First-principles data

[r2SCAN meta-GGA] Fe2NiPd (P4/mmm), (111) surface, ending in Fe2NiPd over Fe2NiPd: workfunction = 4.76 eV
[r2SCAN+rVV10] CdBeSe₂ (Cc, No. 9): G = 29 GPa, Young's modulus of elasticity = 76 GPa
[r2SCAN meta-GGA] Yb(IO₃)₃ (P2₁/c, No. 14): energy above the convex hull = 0.0 meV atom⁻¹, E_coh per atom = 3.37 eV per atom, crystal density = 5.81 g/cc, heat of formation with spin-orbit effects included = -0.951 eV per atom [experiment: Yb(IO3)3 (phase not stated): density 6.03 g/cm³ (calculated X-ray density), formation enthalpy -1347 kJ/mol, or -1.074 eV/atom (298.15 K)]
[r2SCAN meta-GGA] BaPdZnSn2 (P4/nmm): Sn 5s PDOS per atom integrated over occupied states = 1.6, Sn 5s-band center vs. E_F (occupied states) = -7.30 eV, Sn 5p PDOS per atom integrated over occupied states = 3.3, Sn 5p-band center vs. E_F (occupied states) = -2.41 eV